Computed values

Mn3FeSe6 (R3) was studied in r²SCAN, where its site-resolved magnetic moment (Fe) equals -3.58 Bohr magnetons. Within rVV10, C6H6Al2F2O4 (P-1) is found to have a B0 of 25 GPa. Within r²SCAN, Na3CeSb2S6 (C2/m) is found to have a main component Vzz of the EFG tensor at Sb of -0.35 ×10²¹ V/m², a η of the EFG at Sb of 0.34, a Sb quadrupolar coupling magnitude of 4.59 MHz and a maximum antimony nuclear quadrupole resonance (NQR) frequency of 1.35 MHz. Within r²SCAN, RbSmO2 (R-3m) is found to have a ΔE(VB1–VB2) of 0.00 eV. CoMn5S8 (F-43m) was studied in r²SCAN, where its elastic constant C11 equals 80.2 GPa, its elastic constant C12 equals 67.8 GPa and its elastic constant C44 equals 41.1 GPa. HfRuSi (P-62m) was studied in r²SCAN, where its interband ε2 at 3 eV equals 19 and its interband ε2 at 5 eV equals 9.4. Within r²SCAN, BeSiN2 (P-4m2) is found to have a direction-averaged CLTE at room temperature (full QHA with r2SCAN) of 3.1 ppm/°C and a degree of cancellation of the positive thermal expansivity contribution by negative-γ phonon modes at room temperature (r2SCAN meta-GGA) of 0.00 %. ScPtZn4 (P6/mmm) was studied in r²SCAN, where its main component Vzz of the EFG tensor at Sc equals -4.98 ×10²¹ V/m², its η of the EFG at Sc equals 0.00, its Sc quadrupolar coupling magnitude equals 26.5 MHz, its maximum scandium nuclear quadrupole resonance (NQR) frequency equals 5.68 MHz, its main component Vzz of the EFG tensor at Zn equals 3.72 ×10²¹ V/m² and its η of the EFG at Zn equals 0.00. Within r2SCAN with spin–orbit coupling, holes in the valence band of Bi4GeTe6S (P-3m1) (remark: The undoped crystal's own electrons and holes change the coefficient by 10 μV/K or more up to 10¹⁹ per cm³ at 300 K, up to 10²⁰ at 600 K and up to 10²⁰ at 900 K, and the second set's often at heavier doping and lower temperature too. Those values, of which some even have their sign reversed, hang on the gap, and on giving electrons and holes the same relaxation time. r2SCAN can close a real gap. HSE06 gives these bands a gap of 0.06 eV) is found to have a thermoelectric power (TEP) at 600 K with doping of 1e+20 per cubic centimetre of 153 μV K⁻¹ and a thermoelectric power (TEP) at 600 K with doping of 1e+21 per cubic centimetre of 46 μV K⁻¹. NaAc2InS5 (Cmc21) was studied in r²SCAN, where its main component Vzz of the EFG tensor at Na equals 0.15 ×10²¹ V/m², its η of the EFG at Na equals 0.69, its Na quadrupolar coupling magnitude equals 0.377 MHz, its maximum sodium nuclear quadrupole resonance (NQR) frequency equals 0.203 MHz, its main component Vzz of the EFG tensor at In equals 6.47 ×10²¹ V/m² and its η of the EFG at In equals 0.12. Within r2SCAN+rVV10, Cd4ZnSe5 (R3m) (remark: without LO-TO splitting) is found to have a highest optical phonon frequency at Γ of 227 cm-1. bixbyite In2O3 (Ia-3) (+2.4% biaxial strain in the (001) plane) was studied in GGA-PBEsol (remark: doubtful), where its ε(0) equals 12.1. Within r²SCAN, CeHgF6 (Fm-3m) is found to have a nearest-neighbour Ce–F distance of 2.16 Å and a nearest-neighbour Hg–F distance of 2.28 Å. C2H6MnO6P2 (P-1) (at 300 K) was studied in r2SCAN+rVV10, where its phonon frequency below which 50% of the heat is carried equals 54 cm-1 and its phonon frequency below which 90% of the heat is carried equals 133 cm-1. Within GGA-PBEsol, FeTi2S4 (F-43m) (-1.5% biaxial strain in the (111) plane) is found to have an average DOS within approximately ±0.4 eV of the Fermi level of 0.855 states/eV per atom, a largest local magnetic moment (spin contribution) of 2.365 Bohr magnetons, an E_strained − E_unstrained of 4.197 meV per atom and a mean biaxial stress (tension positive) of -2.338 GPa. Within r²SCAN, Sc4RhPd3 (P4/mmm) is found to have a calculated band-gap energy of 0.00 eV. Within r²SCAN, Mn4FeAl5 (P4/mmm) is found to have a B0 of 105 GPa. Within SCAN, 3C-SiC (F-43m) is found to have an E_f of -0.29 eV/atom. Measurements on it find a formation enthalpy of -65.3 kJ/mol (β, cubic, 298 K). Within r²SCAN, Hf2Fe5SiB2 (P4/mbm) is found to have a (ρλ)_max (worst transport axis) of 38.4 ×10⁻¹⁶ Ω m² and a current spin polarisation P of 8 %. Within HSE, holes in the valence band of huntite-type DyAl3(BO3)4 (remark: The holes are so heavy that they may hop rather than move in bands, which the calculation assumes) is found to have a maximum S²σ/τ at room temperature of 3.8 ×10¹⁰ W/(m K² s), a maximum S²σ/τ at 600 K of 6.9 ×10¹⁰ W/(m K² s) and a maximum S²σ/τ at 900 K of 11 ×10¹⁰ W/(m K² s). NaCd4P3 (R-3m) was studied in r²SCAN, where its elastic constant C11 equals 107 GPa, its elastic constant C12 equals 45.3 GPa, its elastic constant C13 equals 22.5 GPa, its elastic constant C33 equals 54.9 GPa, its elastic constant C44 equals 19.4 GPa and its elastic constant C14 equals -2.3 GPa. Within r2SCAN+rVV10, AlSiSe3 (P-31m) is found to have a phonon free energy at 50 K of 40 meV per atom, a phonon free energy at 100 K of 36 meV per atom, a phonon free energy at 200 K of 20 meV per atom, a phonon free energy at 298 K of -6 meV per atom, a phonon free energy at 600 K of -128 meV per atom and a phonon free energy at 1000 K of -348 meV per atom. Within r²SCAN, Ca3Au2In3 (P-62m) is found to have a main component Vzz of the EFG tensor at Ca of 1.34 ×10²¹ V/m², a η of the EFG at Ca of 0.21, a Ca quadrupolar coupling magnitude of 1.32 MHz, a maximum calcium nuclear quadrupole resonance (NQR) frequency of 0.282 MHz, a main component Vzz of the EFG tensor at In of -9.49 ×10²¹ V/m² and a η of the EFG at In of 0.91. Within HSE, Cs2HgTeBr6 (Fm-3m) is found to have a calculated SOC-corrected band gap of 0.07 eV.